When LaZn₂Ge₂ (I4/mmm, No. 139) is calculated with r2SCAN, the states at the Fermi level is 0.38 per eV per atom. We ran r2SCAN on Y₂Pt₂Ga (C2/c, No. 15) and found that its states at the Fermi level is 0.57 per eV per atom. We ran r²SCAN+rVV10 on Nb2PdS6 (C2/m) and found that its states at the Fermi level is 0.14 per eV per atom. When MnRuIr₂ (P4/mmm, No. 123) is calculated with r2SCAN, the states at the Fermi level is 0.81 per eV per atom. When SrPt2As2 (P21/c) is calculated with r2SCAN, the states at the Fermi level is 0.56 per eV per atom. When Sm₂Cu₂In (P4/mbm, No. 127) is calculated with r2SCAN, the states at the Fermi level is 0.71 per eV per atom. When Ni₆PtCu₅ (Immm, No. 71) is calculated with r2SCAN, the states at the Fermi level is 0.85 per eV per atom. When CuAu (Pmma) is calculated with r2SCAN, the states at the Fermi level is 0.30 per eV per atom. We ran r2SCAN on Ti₃Mn₂Rh (P4/mmm, No. 123) and found that its states at the Fermi level is 0.45 per eV per atom. We ran r2SCAN on ScHf₂CuAu₂Zn₃ (Amm2, No. 38) and found that its states at the Fermi level is 0.55 per eV per atom. When ScHf₃ (Imm2, No. 44) is calculated with r2SCAN, the states at the Fermi level is 0.63 per eV per atom. We ran r²SCAN+rVV10 on La₃SbTe₂ (C2/c, No. 15) and found that its states at the Fermi level is 0.52 per eV per atom. We ran r2SCAN on SrPd₂InGe (P4/nmm, No. 129) and found that its states at the Fermi level is 0.53 per eV per atom. When TaNb₂Ru₅B₂ (P4/mbm, No. 127) is calculated with r2SCAN, the states at the Fermi level is 0.19 per eV per atom. We ran r2SCAN on Mn₂Fe₃ (P4/mmm, No. 123) and found that its states at the Fermi level is 0.52 per eV per atom. We ran r2SCAN on Sc₄Co₅Al (P4/mmm, No. 123) and found that its states at the Fermi level is 0.30 per eV per atom. We ran r2SCAN on SrNiGe₂Si (I4mm, No. 107) and found that its states at the Fermi level is 0.33 per eV per atom. We ran r2SCAN on BaAgSi (P2₁3, No. 198) and found that its states at the Fermi level is 0.36 per eV per atom. When Y₄SnGe₂ (I4̄2d, No. 122) is calculated with r2SCAN, the states at the Fermi level is 0.084 per eV per atom. When Sr₂MnScSe₅ (Cmc2₁, No. 36) is calculated with r²SCAN+rVV10, the states at the Fermi level is 0.22 per eV per atom. We ran r2SCAN on Zr₄AgZn₃ (P4/mmm, No. 123) and found that its states at the Fermi level is 0.98 per eV per atom. When Ag₃IrBr₈ (R3̄m, No. 166) is calculated with r²SCAN+rVV10, the states at the Fermi level is 0.85 per eV per atom. When Sc₂ZrC₂ (R3̄m, No. 166) is calculated with r2SCAN, the states at the Fermi level is 0.41 per eV per atom. We ran r2SCAN on Y₂Mg₂Zn₁₅ (R3̄m, No. 166) and found that its states at the Fermi level is 0.23 per eV per atom. When La₅ScSe₆ (C2/m, No. 12) is calculated with r²SCAN+rVV10, the states at the Fermi level is 0.64 per eV per atom. We ran r2SCAN on Hf₆AuAs₂ (P6̄2m, No. 189) and found that its states at the Fermi level is 0.50 per eV per atom. When YTi2Nb (P4/mmm) is calculated with r2SCAN, the states at the Fermi level is 1.18 per eV per atom. When BaCa₁₉ (P4/mmm, No. 123) is calculated with r2SCAN, the states at the Fermi level is 1.26 per eV per atom. We ran r2SCAN on Ni9SnSi2 (P4/mmm) and found that its states at the Fermi level is 0.42 per eV per atom. When Ta₃Ni₂Pt₃ (Immm, No. 71) is calculated with r2SCAN, the states at the Fermi level is 0.80 per eV per atom. When CoPt9Al2 (P4/mmm) is calculated with r2SCAN, the states at the Fermi level is 0.69 per eV per atom. When Ca2FeIr4Si3 (P-4m2) is calculated with r2SCAN, the states at the Fermi level is 0.32 per eV per atom.